Calculated properties

At the DFT-r2SCAN level, BaTe3O7 [P21/c] shows a Ba RMS displacement per axis at 298 K of 0.123 angstrom, a Te RMS displacement per axis at 298 K of 0.099 angstrom and an O RMS displacement per axis at 298 K of 0.127 angstrom. At the DFT-r2SCAN level, Ba4O10Zr3 [I4/mmm, tetragonal] shows a Ba RMS displacement per axis at 298 K of 0.086 angstrom, a Zr RMS displacement per axis at 298 K of 0.057 angstrom and an O RMS displacement per axis at 298 K of 0.105 angstrom. According to r2SCAN+rVV10, Ho6MnTe2 [P-62m] has a Ho RMS displacement per axis at 298 K of 0.090 angstrom, a Mn RMS displacement per axis at 298 K of 0.104 angstrom and a Te RMS displacement per axis at 298 K of 0.089 angstrom.